Simulation summary

[LAK] tetragonal TiAgZnGa intermetallic in P4mm: ΔE_f = -0.1 eV atom⁻¹
[r2SCAN+rVV10] tetragonal Al3Ni4 intermetallic in I4/mmm: ΔE_f = -0.4 eV atom⁻¹
[r²SCAN] tetragonal TaNi2B2 (tantalum nickel boride) in I4/mmm: ΔE_f = -0.6 eV atom⁻¹
[r2SCAN+rVV10] C16H20N2O2 in P1: ΔE_f = -0.2 eV atom⁻¹
[r²SCAN] cubic Zr6Sn2C (zirconium tin carbide) in Fm-3m: ΔE_f = -0.5 eV atom⁻¹
[r2SCAN+rVV10] orthorhombic RbTlBr4 (rubidium thallium bromide) in Pnna: ΔE_f = -1.1 eV atom⁻¹
[r²SCAN] Ti5NiGa4 in P4/mmm: ΔE_f = -0.5 eV atom⁻¹
[HSE] tetragonal BaZrN2 (barium zirconium nitride) in P4/nmm: ΔE_f = -1.4 eV atom⁻¹
[r²SCAN] orthorhombic As1 B1 Ba1 F10 in Pnma: ΔE_f = -3.1 eV atom⁻¹
[r²SCAN] LaZn4In in Cmmm: ΔE_f = -0.4 eV atom⁻¹
[r²SCAN] orthorhombic TbNiAl4 intermetallic in Cmcm: ΔE_f = -0.6 eV atom⁻¹
[r²SCAN] orthorhombic Sr3Mg4Pd4 intermetallic in Immm: ΔE_f = -0.5 eV atom⁻¹
[r²SCAN] rhombohedral Zr8N5 (zirconium nitride) in R-3m: ΔE_f = -1.5 eV atom⁻¹
[r²SCAN] Mg3SeO6 in R-3: ΔE_f = -2.1 eV atom⁻¹
[HSE06+D3(BJ)] monoclinic Hf1 Sb1 Te4 in C2/m (remark: doubtful: it includes the strain energy of another functional's geometry): ΔE_f = -0.5 eV atom⁻¹
[DFT-LDA] cubic ordered NbMnNiAl0.25Ga0.75 in P-43m: ΔE_f = -0.2 eV atom⁻¹
[r²SCAN] orthorhombic Sc3Mg2Cu2 intermetallic in Cmmm: ΔE_f = -0.1 eV atom⁻¹
[r2SCAN+rVV10] CdTe0.257S0.743 in F-43m, random substitutional alloy: ΔE_f = -0.7 eV atom⁻¹
[r²SCAN] LiF3 in R-3m: ΔE_f = -1.5 eV atom⁻¹
[r²SCAN] rhombohedral Na1 O6 Sb1 Y2 in R3: ΔE_f = -2.8 eV atom⁻¹
[BEEF-vdW] hexagonal V4InZnC2 (vanadium indium zinc carbide) in P-6m2: ΔE_f = -0.4 eV atom⁻¹
[vdW-DF3-opt2] orthorhombic Ba2SmInSe5 (barium samarium indium selenide) in Cmc2_1: ΔE_f = -1.7 eV atom⁻¹
[r2SCAN+rVV10] triclinic C11H15N5O2 in P-1: ΔE_f = -0.2 eV atom⁻¹
[r²SCAN] antifluorite dilithium telluride: ΔE_f = -1.2 eV atom⁻¹ [experimental value: formation enthalpy = -355.64 kJ/mol (298.15 K)]
[optB88-vdW] CsCl-type AgLa: ΔE_f = -0.3 eV atom⁻¹
[r2SCAN+SOC] monoclinic SrYAgSe3 (strontium yttrium silver selenide) in C2/m (remark: doubtful: it includes the strain energy of another functional's geometry): ΔE_f = -1.8 eV atom⁻¹
[PET-MAD-S 1.6 (machine-learned potential)] monoclinic CuHg2AlSe4 (copper mercury aluminum selenide) in Cm: ΔE_f = -0.5 eV atom⁻¹
[r²SCAN] ZrAuB in Cmcm: ΔE_f = -0.8 eV atom⁻¹
[r²SCAN] tetragonal Sr2CaPd4Sb3 (strontium calcium palladium antimonide) in P-4m2: ΔE_f = -0.9 eV atom⁻¹
[vdW-DF] Ca3Li4In2 in C2/m (remark: doubtful: it includes the strain energy of another functional's geometry): ΔE_f = -0.3 eV atom⁻¹
[r2SCAN+U] triclinic Sr14Fe14O39 (strontium iron oxide) in P1: ΔE_f = -2.3 eV atom⁻¹
[DFT-LDA] cubic ZnPb3Se4 (zinc lead selenide) in Pm-3m: ΔE_f = -0.4 eV atom⁻¹